Computed values

When orthorhombic magnesium aluminium oxide in Cmcm (under uniaxial strain of +0.5% in the [001] direction) is calculated with HSE06, the calculated minimum vertical band gap is 7.080 eV.
When triclinic C18H10F12I2N2 in P-1 is calculated with r²SCAN+rVV10, the bulk modulus B_0 is 14 GPa.
We ran r2SCAN on Zr5Ti5Ge6 in Amm2 and found that its Zr 4d partial density of states at the Fermi level per eV per Zr atom is 0.50, its Ti 3d partial density of states at the Fermi level per eV per Ti atom is 0.93, its Ge 4s partial density of states at the Fermi level per eV per Ge atom is 0.004 and its Ge 4p partial density of states at the Fermi level per eV per Ge atom is 0.060.
We ran r2SCAN on rhombohedral IrCo2Sc4 in R-3m and found that its Co spin moment magnitude (with SOC) is 1.02 Bohr magnetons.
When orthorhombic Ga2InIr3Fe3Ti3 in Imm2 is calculated with PBEsol, the E_f is -0.6 eV atom⁻¹.
When GaAl7N8 in Cm (at 300 K) is calculated with r2SCAN, the lattice thermal conductivity is 140 W/mK, the isotope-pure lattice thermal conductivity (LTC) is 140 W/mK, the lattice thermal conductivity including grain-boundary scattering (100 nm grains) is 37 W/mK, the lattice component of thermal diffusivity is 58 mm²/s, the constant-volume heat capacity is 2.41 MJ/(m³ K) and the specific-heat-weighted anharmonic phonon linewidth in percent of frequency is 0.22.
We ran r²SCAN+D3(BJ) on triclinic C9H7As3 in P-1 and found that its wavenumber of the lowest-lying optical phonon at the Brillouin zone centre (negative if imaginary) is 24.80 cm⁻¹.
We ran r²SCAN with HSE06 band edges on substitutional magnesium on the lutetium site in tetragonal lutetium orthotantalate in I4_1/a and found that its charge-state transition level (+1/-1) referenced to the VBM is 1.01 eV and its charge-state transition level (+1/-1) under the CBM is 5.00 eV.
We ran r2SCAN on W3Zn2CdMg6 in Fmmm and found that its wavenumber of the lowest-lying optical phonon at the Brillouin zone centre (negative if imaginary) is 26.91 cm⁻¹.
We ran r2SCAN on tetragonal CoFeHfSi2 in I-4m2 and found that its electric field gradient V_zz at Co is 0.59 ×10²¹ V/m², its asymmetry parameter η of the Co EFG tensor is 0.00, its absolute value of eQV_zz/h at the cobalt nucleus is 5.98 MHz, its highest nuclear quadrupole resonance frequency of cobalt is 1.28 MHz, its electric field gradient V_zz at Si is 1.18 ×10²¹ V/m² and its asymmetry parameter η of the Si EFG tensor is 0.70.
When tetragonal PbBa4F10 in I4/mmm is calculated with HSE06, the calculated smallest direct band-gap energy E_g,dir is 6.90 eV, the calculated band gap including spin-orbit coupling is 5.32 eV and the calculated direct band gap with SOC is 6.18 eV.
When monoclinic silicon monotelluride in Cm is calculated with HSE06 with spin–orbit coupling, the undoped electrical conductivity over relaxation time at 600 K is 0.0015 ×10¹⁸ per Ω m s and the undoped electrical conductivity over relaxation time at 900 K is 0.054 ×10¹⁸ per Ω m s.
We ran r2SCAN on orthorhombic ZnCd2MgO4 in Imma and found that its u_rms(Zn) along a at 298 K is 0.078 Å, its square root of the b-axis mean-square displacement of Zn at 298 K is 0.080 Å, its rms displacement of Zn along c at 298 K is 0.081 Å, its u_rms(O) along a at 298 K is 0.080 Å, its square root of the b-axis mean-square displacement of O at 298 K is 0.081 Å and its rms displacement of O along c at 298 K is 0.081 Å.
We ran r²SCAN with HSE06 band edges on substitutional iodine on the selenium site in trigonal Pt2TlSe3 in P-3m1 (remark: further charges may be stable) and found that its emission FWHM at 300 K for hole capture in charge state 0 is 0.21 eV.
We ran r2SCAN on the calcium–calcium complex (Ca_Al–Ca_Al) in alpha-aluminum(III) oxide in R-3c (remark: the host may rearrange around Ca_Al–Ca_Al(+1)) and found that its charge-state transition level (+1/0) referenced to the VBM is 0.09 eV.
When tetragonal Na2RbCsS2 in P4mm is calculated with r2SCAN, the average volume per atom is 29 A^3/atom.
We ran HSE06 on SrSeO4 in I41/a (-0.75% biaxial strain in the (001) plane) and found that its calculated minimum vertical band gap is 5.975 eV.
We ran PBEsol on substitutional manganese on the copper site in quadruple perovskite Cu3Fe4SrO12 in Im-3 (1 out of 6) (remark: doubtful: differences from other cells or methods may come from unequal k-meshes, smearings or other settings) and found that its maximum spin magnetic moment on a single atom is 3.248 Bohr magnetons.
We ran r²SCAN+U on triclinic V2TiMnO6 in P1 and found that its energy above the convex hull is 29 meV atom⁻¹ and its crystal density is 4.76 g/cc.
When Mn2FeO3 in I-4m2 is calculated with r²SCAN+U, the calculated smallest direct band-gap energy E_g,dir is 0.37 eV.
When Ti6HfAl in P-6m2 (+1% biaxial strain in the (0001) plane) is calculated with PET-OMat-S (machine-learned potential), the wavenumber of the lowest-lying optical phonon at the Brillouin zone centre (negative if imaginary) is 75.49 cm⁻¹.
When hexagonal ordered ScTe0.5S0.5 in P6_3/mmc is calculated with r2SCAN, the electric field gradient V_zz at S is -1.04 ×10²¹ V/m², the asymmetry parameter η of the S EFG tensor is 0.00, the absolute value of eQV_zz/h at the sulfur nucleus is 1.74 MHz and the highest nuclear quadrupole resonance frequency of sulfur is 0.872 MHz.
When NaAlTe2 in P-3m1 is calculated with HSE06, the E_f is -0.7 eV atom⁻¹.
When Heusler GaRu2Ti is calculated with HSE06, the D(E) averaged from about 0.2 eV below to about 0.2 eV above E_F is 0.669 states/eV per atom and the average Fermi velocity is 3.993 10⁵ m/s.
When triclinic C16H12N2O2 in P-1 is calculated with r²SCAN+rVV10, the DOS effective mass m_d* of the conduction band is 2.8 m0, the conduction band effective density of states N_c at 300 K is 1.2e+20 per cm³, the energy separation to the next conduction band is 0.35 eV, the effective mass of holes is 4.2 m0, the hole density-of-states effective mass is 7.2 m0 and the effective density of states in the valence band at 300 K is 4.8e+20 per cm³.
We ran r²SCAN+U on iron(II) orthosilicate olivine and found that its Néel transition temperature is 37 K, its mean-field critical temperature is 59 K, its Θ_CW is -62 K, its magnon bandwidth is 11 meV, its maximum magnon velocity v_max is 2.1 km/s and its lowest magnon propagation speed is 1.4 km/s. In experiments on Fe2SiO4 (Pnma), the Néel temperature is 66 K (fayalite) and the Curie-Weiss temperature is -37 K (fayalite).
We ran r2SCAN on orthorhombic Bi2Au6Sr in Immm and found that its ρ × λ (worst axis) is 26.7 ×10⁻¹⁶ Ω m².
We ran r2SCAN on monoclinic Zn3Yb2Ge3 in C2/m (remark: metallic, and in good metals electrons carry most of the heat) and found that its B/G ratio is 1.44, its compressional wave velocity is 4.10 km/s, its v_t is 2.46 km/s, its v_m is 2.72 km/s, its Debye temp. is 303 K and its minimum lattice thermal conductivity is 0.70 W/mK.
When monoclinic YAu2S4O16 in C2/m (temp. 600 K) is calculated with r2SCAN, the single-grain lattice thermal conductivity κ_l (a axis, 100 nm grain) is 0.94 W/mK, the phonon thermal conductivity in the b direction inside one 100 nm grain is 1.7 W/mK and the lattice thermal conductivity κ_L of an individual 100 nm crystallite along the c axis is 0.89 W/mK.
We ran r2SCAN on tetragonal MnHf4 in I4/m and found that its modulus of rigidity is 46.4 GPa, its Young's modulus E is 123 GPa, its Poisson ratio is 0.33, its crystal density is 13 g/cc, its bulk modulus under hydrostatic loading is 119 GPa and its elastic anisotropy index Aᵁ is 2.3.
When tetragonal Zn2Rh5V in I4/mmm is calculated with r2SCAN (remark: metallic, and in good metals electrons carry most of the heat), the B/G ratio is 2.04, the compressional wave velocity is 5.92 km/s, the v_t is 3.23 km/s, the v_m is 3.60 km/s, the Debye temp. is 451 K and the minimum lattice thermal conductivity is 1.2 W/mK.
We ran r2SCAN on BiMg2O2(PO4) in Cmcm and found that its ⟨V_Bader⟩(Bi) is 20.2 Å3, its ⟨V_Bader⟩(Mg) is 4.9 Å3, its ⟨V_Bader⟩(P) is 2.7 Å3 and its ⟨V_Bader⟩(O) is 15.0 Å3.